Calculated properties

At the r2SCAN+rVV10 level, CH3NdO7S (space group P4_1, #76) shows a C11 of 95.7 GPa, a C12 of 5.7 GPa, a C13 of 28.5 GPa, a C33 of 103 GPa, a C44 of 29.5 GPa and a C66 of 12.1 GPa. At the LDA level, Y4Ge2N (space group I4/mmm, #139) shows a DOS near EF (about ±0.2 eV) of 0.743 states/eV per atom. At the r²SCAN level, BiYSiO5 (space group Pbca, #61) shows a Vzz at the Y nucleus of -4.07 ×10²¹ V/m², an EFG asymmetry parameter η at the Y site of 0.31, a Vzz at the Bi nucleus of -52.8 ×10²¹ V/m², an EFG asymmetry parameter η at the Bi site of 0.21, a magnitude of the Bi quadrupole coupling constant of 538 MHz and a highest NQR transition frequency for Bi of 89.4 MHz. According to r2SCAN+SOC, electrons in the conduction band of GaMgN (space group P4/nmm, #129) (remark: The undoped crystal's own electrons and holes change the coefficient by 10 μV/K or more up to 10²¹ per cm³ at 300 K, up to 10²¹ at 600 K and up to 10²¹ at 900 K, and the second set's often at heavier doping and lower temperature too. Those values hang on the overlap, and on giving electrons and holes the same relaxation time. r2SCAN can close a real gap) has a Seebeck coefficient at 900 K and a carrier concentration of 1e+18 cm⁻³ of -6 μV/K, a Seebeck coefficient at 900 K and a carrier concentration of 1e+19 cm⁻³ of -6 μV/K, a Seebeck coefficient at 900 K and a carrier concentration of 1e+20 cm⁻³ of -6 μV/K and a Seebeck coefficient at 900 K and a carrier concentration of 1e+21 cm⁻³ of -6 μV/K.